DFT results

Crystal & Space group & Theory & Remark & Result \\
\hline
BaLaSbS2 & P4/nmm & r2SCAN+rVV10 & - & unit cell volume (Z = 2) 284.2 Å³ \\
B5AlN3Sb3 & Pm & PET-OMAD-S (machine-learned potential) & - & cell volume (Z = 1) 178.6 Å³ \\
Zr2Ga6C (zirconium gallium carbide) & Fm-3m & PET-OMat-S (machine-learned potential) & - & volume of the unit cell 598.3 Å³; number of formula units Z 4 \\
Sc5CoPd2 & Pbam & r²SCAN & - & unit cell volume 301.0 Å³; number of atoms in the cell 16; volume per atom 18.81 Å³ \\
RuPdNi2 intermetallic & P4/mmm & HSE & doubtful: a missing or small moment may come from starting with too little spin, or none & cell volume (4 atoms) 49.18 Å³ \\
Zr2Si3 (zirconium silicide) & I-4m2 & r²SCAN & - & volume of the conventional unit cell (Z = 12) 1026 Å³; volume per atom 17.10 Å³ \\
Ti3TaAl2N2 (titanium tantalum aluminum nitride) & P-6m2 & GGA-PBEsol & - & unit cell volume 209.3 Å³; number of formula units Z 2 \\
ScHfRuFe intermetallic & F-43m & GGA-PBEsol & - & cell volume V 247.1 Å³; number of atoms in the cell 16; volume per atom 15.44 Å³ \\
Ba2BiI (barium bismuth iodide) & R-3m & LDA & - & volume of the conventional unit cell (hexagonal axes, 12 atoms) 516.5 Å³ \\
molybdenum tetraboride & P63/mmc & r²SCAN & - & volume of the conventional unit cell 82.30 Å³; number of formula units Z 2; volume per atom 8.230 Å³ \\
K2ScPb6 intermetallic & P-3m1 & r²SCAN & - & volume of the conventional unit cell (Z = 1) 295.7 Å³; volume per atom 32.86 Å³ \\
Ta2V3N5 (tantalum vanadium nitride) & P-6m2 & GGA-PBEsol & - & unit cell volume 93.39 Å³; number of formula units Z 1 \\